Calculated properties

r2SCAN+rVV10 with HSE06 band edges gives the orthorhombic CsO(011)/tetragonal CuGaSe$_2$(110) heterojunction a VBO (CsO − CuGaSe$_2$) of 0.680 eV and a CBO (CsO − CuGaSe$_2$) of 2.54 eV.
r2SCAN+rVV10 with HSE06 band edges gives the tetragonal CdZnTe$_2$(100) [zincblende (110)]/tetragonal AlInP$_2$(112) [zincblende (110)] heterojunction a VBO (CdZnTe$_2$ − AlInP$_2$) of 0.40 eV and a CBO (CdZnTe$_2$ − AlInP$_2$) of -0.26 eV.
r2SCAN+rVV10 with HSE06 band edges gives the zircon GdVO$_4$(100)/cubic PbTe(110) heterojunction (remark: 4f levels left out) a VBO (GdVO$_4$ − PbTe) of -3.73 eV.
r2SCAN+rVV10 with HSE06 band edges gives Pa-3 RuTe2(100) on P42/mnm MgH2(100) a VBO (RuTe$_2$ − MgH$_2$) of 2.18 eV and a CBO (RuTe$_2$ − MgH$_2$) of -2.00 eV.
r2SCAN+rVV10 with HSE06 band edges predicts that the hexagonal AlN(11$\bar{2}$0)/orthorhombic MgSiN$_2$(010) heterojunction has a VBO (AlN − MgSiN$_2$) of 0.164 eV and a CBO (AlN − MgSiN$_2$) of 0.220 eV.
r2SCAN+rVV10 with HSE06 band edges gives the monoclinic ScAl$_3$N$_4$(010) [wurtzite (11-20)]/tetragonal Bi$_2$O$_2$Se(112) heterojunction a VBO (ScAl$_3$N$_4$ − Bi$_2$O$_2$Se) of -0.90 eV.
r2SCAN+rVV10 with HSE06 band edges predicts that the cubic Cs$_2$TeCl$_6$(111)/hexagonal ZnS(10$\bar{1}$0) [4H polytype] heterojunction has a VBO (Cs$_2$TeCl$_6$ − ZnS) of -1.30 eV and a CBO (Cs$_2$TeCl$_6$ − ZnS) of -1.56 eV.
r2SCAN+rVV10 predicts that the cubic CdSe(100)/tetragonal CdSnAs$_2$(100) heterojunction, fit 3 (remark: not checked against measurements) has a VBO (CdSe − CdSnAs$_2$) of -1.07 eV and a CBO (CdSe − CdSnAs$_2$) of -0.15 eV.
r2SCAN+rVV10 with dielectric-dependent hybrid r2SCAN band edges gives the chalcopyrite AgInTe$_2$(001)/zinc-blende AgI(100) heterojunction, fit 2 (remark: not checked against measurements) a VBO (AgInTe$_2$ − AgI) of 0.73 eV and a CBO (AgInTe$_2$ − AgI) of -1.31 eV.
r2SCAN+rVV10 with HSE06 band edges predicts that the cubic ZnSe(110)/rhombohedral Bi$_2$Se$_3$(0001) heterojunction, fit 2 has a VBO (ZnSe − Bi$_2$Se$_3$) of -0.307 eV and a CBO (ZnSe − Bi$_2$Se$_3$) of 1.81 eV.
r2SCAN+rVV10 with HSE06 band edges predicts that P-3m1 CaI2(0001) on P42/mnm TiO2(100) has a VBO (CaI$_2$ − TiO$_2$) of 1.56 eV and a CBO (CaI$_2$ − TiO$_2$) of 2.46 eV.
r2SCAN+rVV10 with HSE06 band edges gives P63mc CdS(11-20) on I-42d CuBSe2(110) a VBO (CdS − CuBSe$_2$) of -1.13 eV and a CBO (CdS − CuBSe$_2$) of -1.29 eV.
r2SCAN+rVV10 with HSE06 band edges predicts that the cubic SiGe(110)/orthorhombic Sr$_2$Ta$_2$O$_7$(010) heterojunction has a VBO (SiGe − Sr$_2$Ta$_2$O$_7$) of 3.90 eV and a CBO (SiGe − Sr$_2$Ta$_2$O$_7$) of 0.547 eV.
r2SCAN+rVV10 with HSE06 band edges gives the cubic NaBr(110)/tetragonal La$_2$O$_2$Te(103) heterojunction a VBO (NaBr − La$_2$O$_2$Te) of -2.77 eV and a CBO (NaBr − La$_2$O$_2$Te) of -0.0510 eV.
r2SCAN+rVV10 with dielectric-dependent hybrid r2SCAN band edges predicts that the tetragonal ZnSnP$_2$(100)/tetragonal AlInAs$_2$(001) [zincblende (100)] heterojunction, fit 3 (remark: not checked against measurements) has a VBO (ZnSnP$_2$ − AlInAs$_2$) of 0.03 eV and a CBO (ZnSnP$_2$ − AlInAs$_2$) of 0.22 eV.
r2SCAN+rVV10 with HSE06 band edges gives the monoclinic Cu$_2$SnS$_3$(010)/cubic KHgF$_3$(110) heterojunction a VBO (Cu$_2$SnS$_3$ − KHgF$_3$) of 1.07 eV and a CBO (Cu$_2$SnS$_3$ − KHgF$_3$) of -0.50 eV.